Calculated properties

* TiZrPt2S4Se4 (#12): HSE06+D3(BJ) (remark: doubtful) electron effective mass 0.27 electron masses
* GaZnAg2Y4 (#166), +3.38% shear strain between [1-100] and [11-20]: r2SCAN-L density of states within about 0.2 eV of the Fermi level 0.751 states/eV per atom